Computed values

Calculations on AlCr₅V₄ [P4/mmm] with r²SCAN + spin-orbit coupling yield a spin magnetisation of 0.52 T.
With DFT-r2SCAN, we obtain for In₂PdMg₆ [P-62m] an orbital-resolved DOS at EF for Pd 4d (eV⁻¹ per Pd atom) of 0.099, an orbital-resolved DOS at EF for In 5s (eV⁻¹ per In atom) of 0.068 and an orbital-resolved DOS at EF for In 5p (eV⁻¹ per In atom) of 0.73.
Calculations on K4CePu3O12 [P-1] with r²SCAN shifted to the HSE06 gap yield a long-wavelength refractive index of 2.17, a high-frequency dielectric constant ε∞ of 4.73, a n at 589 nm of 2.32, a long-wavelength birefringence of 0.086, a refractive-index anisotropy at 589 nm of 0.183 and a photon energy hν at the 1 per micron onset of direct absorption of 2.63 eV.
Calculations on InMn₂Na₃S₆ [P-1] with DFT-r2SCAN yield a hole effective mass at 25° from the normal to the bc plane of 1.3 m_e, a mh* at 15° from [01−1] of 3.4 m_e and a mh* at 13° from [110] of 8.0 m_e.
Calculations on Ni₂Pd₂Ti₃P₄ [Pm] (fixed Zr₃Pd₂Ni₂P₄ cell) with DFT-HSE06 yield a theoretical E_gap of 0.00 eV.
With DFT-r2SCAN, we obtain for Fe₂Ba₂N₃ [Cmce] a magnetization M of 0.00 μB/atom.
With DFT-HSE06, we obtain for RhRuBa₂Ge₂ [P-4m2] (remark: doubtful: it relaxed to a cell whose proportions differ from the given one's by over 8%) an elastic modulus C33 of 10.92 GPa, an elastic modulus C44 of 6.64 GPa, a ν_VRH of 0.193, a longitudinal acoustic velocity (polycrystalline average) of 2.852 km s⁻¹, a vt (polycrystal) of 1.760 km s⁻¹ and a θD^el of 187.7 K.
With DFT-HSE06, we obtain for substitutional zirconium on the aluminum site (ZrAl) in amorphous Al-N (50 at.% N, balance Al) (remark: this method missed its lab check in oxides; a learned potential made the glass) a σ of the vertical level E − EV over sites, q = 0 → +1 of 0.29 eV.
Calculations on AsS3 [I213] with r²SCAN+rVV10 yield a volume of 39.9 A^3/atom.
Calculations on ordered ZnTe₀.₅S₀.₅ [Cm] with DFT-r2SCAN yield a conduction-band effective mass 29° off the bc-plane normal of 0.16 m_e, a me*[010] of 0.17 m_e and a conduction-band effective mass at 29° from the c axis of 0.17 m_e.
With DFT-PBEsol, we obtain for Pd₂VNb [P4/mmm] a frequency of the lowest Γ-point optical mode (negative values denote imaginary frequencies) of 116.8 cm⁻¹.
With r²SCAN+rVV10 with HSE06 band edges, we obtain for the Ti₃C₂Cl₂–monolayer PtTe₂ interface (remark: this method failed a lab check: a barrier's change between two contacts, against spectra) an n-SBH of 0.706 eV and a p-SBH of -0.055 eV.
Calculations on Ni on Ta's site in Sr2YTaO6 [P21/c] (in the growth that favours it most) with r²SCAN with HSE06 band edges (remark: further charges may be stable) yield a defect formation energy ΔHD,q (q = +1, EF = EV) of 1.16 eV, a defect formation energy ΔHD,q (q = 0, EF = EV) of 2.00 eV, a defect formation energy ΔHD,q (q = -1, EF = EV) of 3.17 eV, a defect formation energy ΔHD,q (q = -2, EF = EV) of 6.13 eV and a defect formation energy ΔHD,q (q = -3, EF = EV) of 9.32 eV.
With DFT-r2SCAN, we obtain for AlHfSc [I4mm] a N(EF) with SOC of 0.69 per eV per atom and a cohesive energy including spin-orbit coupling of 4.83 eV atom⁻¹.
Calculations on IrCoCaSi₂ [I-4m2] with DFT-r2SCAN yield an elastic stiffness constant C11 of 270 GPa, an elastic stiffness constant C12 of 97.1 GPa, an elastic stiffness constant C13 of 73.3 GPa, an elastic stiffness constant C33 of 204 GPa, an elastic stiffness constant C44 of 89.8 GPa and an elastic stiffness constant C66 of 118 GPa.
Calculations on Al₃PtSc₃Ge₂ [P-62m] with DFT-r2SCAN yield a resistivity temperature coefficient α at 300 K of 0.37 % per K, a volume resistivity at 77 K of 8.0 μΩ cm, a lowest 8 nm nanowire resistivity among the three axes at 300 K of 70 μΩ cm, an electronic mean free path λ at T = 300 K weighted by contribution to the current of 4.3 nm, a Drude scattering time τ at 300 K of 8.3 fs and a κel at 300 K from the Wiedemann–Franz relation of 12 W/(m K).
With DFT-r2SCAN, we obtain for Ba3Sb2O6 [P-1] a me* at 7° from a of 1.4 m_e, an electron effective mass m* along a direction tilted 18° from the reciprocal axis b* of 3.6 m_e and an electron effective mass perpendicular to the ab plane of 10 m_e.
With DFT-r2SCAN, we obtain for Rh₄Ni₅V₄ [I4/m] a mean net atomic charge of V from Bader analysis of 1.19 e, a mean net atomic charge of Ni from Bader analysis of -0.36 e and a mean net atomic charge of Rh from Bader analysis of -0.74 e.
Calculations on NH₄VO(PO₄)·H₂O [P2₁] with DFT-HSE06 yield a theoretical minimum direct band gap of 4.01 eV.
With r²SCAN+rVV10, we obtain for I4/mmm In(101) on C2/m Al₂O₃(100) a shortest nearest-neighbor distance across the interface of 3.16 Å and an interfacial dipole energy of 0.341 eV.
Calculations on AuIrNb₆ [Pm-3] with DFT-r2SCAN yield a theoretical E_gap of 0.00 eV.
With DFT-r2SCAN, we obtain for Ca5Pt2 [C2/c] a N(EF) with SOC of 0.56 per eV per atom and a cohesive energy including spin-orbit coupling of 3.67 eV atom⁻¹.
With DFT-PBEsol, we obtain for the (010) facet of Mo₃W₂Nb [Cmmm] (9.5 Å thick layer) a specific surface energy of 4.23 J/m2.
With DFT-HSE06, we obtain for In vacancy in In6Se7 [P21/m] (site 2e at 0.47 0.25 0.77) an acceptor level (0/−1) above Ev of 0.00 eV and an acceptor level (0/−1) below Ec of 0.31 eV.
Calculations on InPd₃La₂Ge₄ [P-4m2] with DFT-r2SCAN yield an average atomic basin volume of lanthanum from Bader analysis of 22.2 Å^3, an average atomic basin volume of palladium from Bader analysis of 20.7 Å^3, an average atomic basin volume of indium from Bader analysis of 20.2 Å^3 and an average atomic basin volume of germanium from Bader analysis of 19.2 Å^3.
Calculations on Li on Mg's site next to a vacancy of O in MgO [Fm-3m] with DFT-r2SCAN yield a lowest energy found relative to the nearest-neighbour configuration for defects 3.64 Å apart in charge state +1 of 0.68 eV and a lowest energy found relative to the nearest-neighbour configuration for defects 4.7 Å apart in charge state +1 of 0.62 eV.
Calculations on BaCu₂P₂O₈ [P-1] with DFT-r2SCAN yield an elastic stiffness constant C45 of 3.3 GPa, an elastic stiffness constant C46 of 6.1 GPa and an elastic stiffness constant C56 of 4.6 GPa.
With DFT-r2SCAN, we obtain for Be₂Co₃V [Cmcm] a ΔEf of -0.20 eV atom⁻¹.
Calculations on a neutral native aluminum interstitial (Alᵢ) in AlGa₆PAs₆ [R3m] (42-site supercell, all Δμ = 0 relative to the elemental phases) with PBEsol+D3 (remark: doubtful: it includes the strain energy of another functional's geometry) yield a defect formation energy of 2.92 eV.
Calculations on YbBi2O4Br [P4/mmm] with DFT-r2SCAN yield a bismuth 6p occupation number per atom of 1.4, a DOS-weighted average of E − E_VBM over occupied Bi 6p states of -3.57 eV, an oxygen 2p occupation number per atom of 5.0, a DOS-weighted average of E − E_VBM over occupied O 2p states of -2.58 eV, a bromine 4p occupation number per atom of 5.5 and a DOS-weighted average of E − E_VBM over occupied Br 4p states of -1.83 eV.
With DFT-r2SCAN, we obtain for LiInC₂N₄ [Pbcn] a vibrational free energy at 50 K of 103 meV atom⁻¹, a vibrational free energy at 100 K of 102 meV atom⁻¹, a vibrational free energy at 200 K of 93 meV atom⁻¹, a vibrational free energy at 298 K of 78 meV atom⁻¹, a vibrational free energy at 600 K of -1 meV atom⁻¹ and a vibrational free energy at 1000 K of -156 meV atom⁻¹.
Calculations on IrRa₅Br₅ [C2/m] with r²SCAN+rVV10 yield a ΔEf of -1.65 eV atom⁻¹.